Simulation summary

Task: estimate the r2SCAN shifted to the HSE06 gap result for monoclinic rubidium sodium molybdenum oxide (RbNaMoO₄) in P2₁/m, no. 11.
Answer: long-wavelength refractive index 1.71, high-frequency relative permittivity 2.93, refractive index at 589 nm 1.74, long-wavelength birefringence 0.052, birefringence Δn at 589 nm 0.056 and Abbe number 34

Q: What does r2SCAN shifted to the HSE06 gap give for NaPbB5O9 in P21/c?
A: The long-wavelength refractive index is 1.70, the high-frequency relative permittivity is 2.88, the refractive index at 589 nm is 1.72, the long-wavelength birefringence is 0.042, the birefringence Δn at 589 nm is 0.043 and the Abbe number is 49.

Q: What does r2SCAN shifted to the HSE06 gap give for orthorhombic K₂AuI₅O₁₅ in Cmc2₁, no. 36?
A: The long-wavelength refractive index is 2.00, the high-frequency relative permittivity is 3.99, the refractive index at 589 nm is 2.07, the long-wavelength birefringence is 0.217, the birefringence Δn at 589 nm is 0.255 and the Abbe number is 17.

Q: What does r2SCAN shifted to the HSE06 gap give for orthorhombic lithium tantalum oxide (LiTaO₃) in Pnma, no. 62?
A: The long-wavelength refractive index is 2.13, the high-frequency relative permittivity is 4.52, the refractive index at 589 nm is 2.18, the long-wavelength birefringence is 0.029, the birefringence Δn at 589 nm is 0.034 and the Abbe number is 27.
When LiTaO3 (R3c) is measured, the electronic permittivity is 4.75 (single crystal, at 500 nm, along c, square of index near 500 nm, not long-wavelength limit) and the size of the birefringence is 0.002 (stoichiometric composition). When LiTaO3 (trigonal, R3c) is measured, the refractive index is 2.176 (at 633 nm).

Q: What does r2SCAN+rVV10 shifted to the HSE06 gap give for C2H3N3OS in P-1?
A: The long-wavelength refractive index is 1.83, the high-frequency relative permittivity is 3.35, the refractive index at 589 nm is 1.87, the long-wavelength birefringence is 0.440, the birefringence Δn at 589 nm is 0.480 and the Abbe number is 27.

Q: What does r2SCAN shifted to the HSE06 gap give for TlAg2ScF6 in R-3?
A: The long-wavelength refractive index is 1.67, the high-frequency relative permittivity is 2.80, the refractive index at 589 nm is 1.70, the long-wavelength birefringence is 0.007, the birefringence Δn at 589 nm is 0.007 and the Abbe number is 39.

Task: estimate the r2SCAN+U shifted to the HSE06 gap result for monoclinic Fe₄P₃O₁₅H₃ in C2/c, no. 15.
Answer: long-wavelength refractive index 1.84, high-frequency relative permittivity 3.38, refractive index at 589 nm 1.90, long-wavelength birefringence 0.038, birefringence Δn at 589 nm 0.045 and Abbe number 18

Task: estimate the r2SCAN+rVV10 shifted to the HSE06 gap result for triclinic C₁₃H₁₅ClN₂O₄ in P1̄, no. 2.
Answer: long-wavelength refractive index 1.85, high-frequency relative permittivity 3.43, refractive index at 589 nm 2.05, long-wavelength birefringence 0.650, birefringence Δn at 589 nm 1.062 and E_onset (direct absorption, α = 1/μm) 2.60 eV